First-principles data

[r2SCAN with HSE06 band edges] MgTa2Ir3Sb3 [Cc], Mg vacancy: number of unpaired electrons in the 0 charge state = 0.00, number of unpaired electrons in the -1 charge state = 1, number of unpaired electrons in the -2 charge state = 0.00
[r2SCAN with HSE06 band edges] diamond (carbon), Cu at an interstitial site (Cuᵢ): number of unpaired electrons in the +1 charge state = 0.00, number of unpaired electrons in the 0 charge state = 1
[r2SCAN with HSE06 band edges] Sr₂CrN₃ [P-1, No. 2], vacancy on the N sublattice (V_N), Wyckoff 2i, at 0.4 0.84 0.91 in direct coordinates: number of unpaired electrons in the +1 charge state = 0.00, number of unpaired electrons in the 0 charge state = 1
[r2SCAN+rVV10 with HSE06 band edges] TiSnO₃ [P2₁/m, No. 11], Nb atom occupying a Ti lattice site (Nb_Ti): number of unpaired electrons in the +1 charge state = 0.00, number of unpaired electrons in the 0 charge state = 1, number of unpaired electrons in the -1 charge state = 0.00
[r2SCAN with HSE06 band edges] KNa₂YSi₆O₁₅ [Imma, No. 74], Na on the K site (Na_K): number of unpaired electrons in the +1 charge state = 1, number of unpaired electrons in the 0 charge state = 0.00
[r2SCAN with HSE06 band edges] Ti₂Ir₂BiAs [Pm, No. 6], vacancy on the Ti sublattice (V_Ti), on the 1b lattice site at 0.61, 0.5, 0.88 (remark: further charges may be stable): number of unpaired electrons in the +1 charge state = 1, number of unpaired electrons in the -3 charge state = 1, number of unpaired electrons in the -4 charge state = 0.00
[r2SCAN with HSE06 band edges] CuMg2InS4 [I-42m], N on S's site (remark: further charges may be stable): number of unpaired electrons in the 0 charge state = 1, number of unpaired electrons in the -1 charge state = 0.00
[r2SCAN with HSE06 band edges] polar orthorhombic hafnia [Pca2₁, No. 29], C atom occupying an O lattice site (C_O), 4a (0.23, 0.96, 0.75): number of unpaired electrons in the +4 charge state = 0.00, number of unpaired electrons in the +2 charge state = 0.00, number of unpaired electrons in the +1 charge state = 1, number of unpaired electrons in the 0 charge state = 0.00, number of unpaired electrons in the -1 charge state = 1, number of unpaired electrons in the -2 charge state = 0.00
[r2SCAN with HSE06 band edges] BaSi₇N₁₀ [Pc, No. 7], Si on the N site (Si_N), 2a (0.22, 0.16, 0.34) (remark: further charges may be stable): number of unpaired electrons in the +3 charge state = 0.00, number of unpaired electrons in the +2 charge state = 1, number of unpaired electrons in the +1 charge state = 0.00, number of unpaired electrons in the 0 charge state = 1, number of unpaired electrons in the -1 charge state = 0.00
[r2SCAN with HSE06 band edges] alpha-zinc pyrovanadate, Zn on the vanadium site (Zn_V) (remark: further charges may be stable): number of unpaired electrons in the +2 charge state = 1, number of unpaired electrons in the +1 charge state = 0.00, number of unpaired electrons in the 0 charge state = 1, number of unpaired electrons in the -2 charge state = 1, number of unpaired electrons in the -3 charge state = 0.00
[r2SCAN with HSE06 band edges] zinc cyanamide [I-42d, No. 122], Mg atom occupying a Zn lattice site (Mg_Zn) (remark: further charges may be stable): number of unpaired electrons in the +1 charge state = 1, number of unpaired electrons in the 0 charge state = 0.00
[r2SCAN with HSE06 band edges] alpha-PbO2-type germania, C atom occupying an O lattice site (C_O) (remark: further charges may be stable): number of unpaired electrons in the +4 charge state = 0.00, number of unpaired electrons in the +2 charge state = 0.00, number of unpaired electrons in the +1 charge state = 1, number of unpaired electrons in the 0 charge state = 0.00, number of unpaired electrons in the -1 charge state = 1
[r2SCAN+rVV10 with HSE06 band edges] ThNI [P4/nmm], interstitial I: number of unpaired electrons in the +1 charge state = 0.00, number of unpaired electrons in the 0 charge state = 1, number of unpaired electrons in the -1 charge state = 0.00
[r2SCAN+rVV10 with HSE06 band edges] MgHgCd₂Se₄ [I-42m, No. 121], Li atom occupying a Cd lattice site (Li_Cd): number of unpaired electrons in the +1 charge state = 0.00, number of unpaired electrons in the 0 charge state = 1, number of unpaired electrons in the -1 charge state = 0.00
[r2SCAN with HSE06 band edges] chalcopyrite AgAlS2 [I-42d], interstitial Ag: number of unpaired electrons in the +1 charge state = 0.00, number of unpaired electrons in the 0 charge state = 1, number of unpaired electrons in the -1 charge state = 0.00
[r2SCAN+rVV10 with HSE06 band edges] Ba3S4I2 [C2/c], O on I's site (remark: further charges may be stable): number of unpaired electrons in the 0 charge state = 1, number of unpaired electrons in the -1 charge state = 0.00
[r2SCAN with HSE06 band edges] RbZn₂(HPO₄)(PO₄) [P-1, No. 2], vanadium atom occupying a Zn lattice site, Wyckoff 2i, at 0.31 0.39 0.89 in direct coordinates: number of unpaired electrons in the +3 charge state = 0.00, number of unpaired electrons in the +2 charge state = 1, number of unpaired electrons in the +1 charge state = 2, number of unpaired electrons in the 0 charge state = 3
[r2SCAN with HSE06 band edges] Na2BeSiO4 [P21/c], Be vacancy: number of unpaired electrons in the -1 charge state = 1, number of unpaired electrons in the -2 charge state = 0.00
[r2SCAN with HSE06 band edges] Y₂MoO₃(SeO₃)₃ [P-1, No. 2], Mo self-interstitial (Moᵢ): number of unpaired electrons in the -2 charge state = 0.00, number of unpaired electrons in the -3 charge state = 1
[r2SCAN with HSE06 band edges] matlockite-type strontium chlorofluoride [P4/nmm, No. 129], vacancy on the Cl sublattice (V_Cl): number of unpaired electrons in the +1 charge state = 0.00, number of unpaired electrons in the 0 charge state = 1, number of unpaired electrons in the -1 charge state = 0.00
[r2SCAN+rVV10 with HSE06 band edges] BaYCuTe3 [Cmcm], Fe on Cu's site: number of unpaired electrons in the +1 charge state = 4, number of unpaired electrons in the 0 charge state = 3
[r2SCAN+rVV10 with HSE06 band edges] α-mercury sulfide, Ag atom occupying a Hg lattice site (Ag_Hg): number of unpaired electrons in the +3 charge state = 0.00, number of unpaired electrons in the +1 charge state = 0.00, number of unpaired electrons in the 0 charge state = 1, number of unpaired electrons in the -1 charge state = 0.00
[r2SCAN with HSE06 band edges] orthorhombic MgSiN2 [Pna21], Mg vacancy (remark: further charges may be stable): number of unpaired electrons in the -1 charge state = 1, number of unpaired electrons in the -2 charge state = 0.00
[r2SCAN with HSE06 band edges] cubic KY₃F₁₀, Mg atom occupying an Y lattice site (Mg_Y): number of unpaired electrons in the +1 charge state = 2, number of unpaired electrons in the 0 charge state = 1, number of unpaired electrons in the -1 charge state = 0.00
[r2SCAN+rVV10 with HSE06 band edges] CdC4N2H4Cl2 [C2/m], C vacancy: number of unpaired electrons in the +2 charge state = 0.00, number of unpaired electrons in the +1 charge state = 1, number of unpaired electrons in the 0 charge state = 0.00, number of unpaired electrons in the -1 charge state = 1
[r2SCAN with HSE06 band edges] zirconium nickel tin half-Heusler, vacancy on the Zr sublattice (V_Zr) (remark: further charges may be stable): number of unpaired electrons in the 0 charge state = 2, number of unpaired electrons in the -1 charge state = 3, number of unpaired electrons in the -2 charge state = 2
[r2SCAN with HSE06 band edges] Sr₃SbBO₃ [P6₃/mmc, No. 194], Si atom occupying a B lattice site (Si_B): number of unpaired electrons in the +1 charge state = 0.00, number of unpaired electrons in the 0 charge state = 1, number of unpaired electrons in the -1 charge state = 0.00
[r2SCAN with HSE06 band edges] barium yttrium tantalate [I4/m, No. 87], F atom occupying an O lattice site (F_O), 8h site at (0.24, 0.29, 0) (remark: further charges may be stable): number of unpaired electrons in the +1 charge state = 0.00, number of unpaired electrons in the 0 charge state = 1
[r2SCAN+rVV10 with HSE06 band edges] Cd₃Te₂Se [Cc, No. 9], Se self-interstitial (Seᵢ): number of unpaired electrons in the +2 charge state = 0.00, number of unpaired electrons in the +1 charge state = 1, number of unpaired electrons in the 0 charge state = 0.00
[r2SCAN with HSE06 band edges] tetragonal scheelite BVO, vacancy on the vanadium sublattice (v_V): number of unpaired electrons in the +3 charge state = 0.00, number of unpaired electrons in the +2 charge state = 1, number of unpaired electrons in the -1 charge state = 2, number of unpaired electrons in the -5 charge state = 0.00
[r2SCAN with HSE06 band edges] β-lithium orthotantalate, Li self-interstitial (Liᵢ): number of unpaired electrons in the +1 charge state = 0.00, number of unpaired electrons in the 0 charge state = 1, number of unpaired electrons in the -1 charge state = 0.00
[r2SCAN+rVV10 with HSE06 band edges] Hg₂GeO₄ [Fddd, No. 70], vacancy on the Hg sublattice (V_Hg) (remark: further charges may be stable): number of unpaired electrons in the 0 charge state = 0.00, number of unpaired electrons in the -1 charge state = 1, number of unpaired electrons in the -2 charge state = 0.00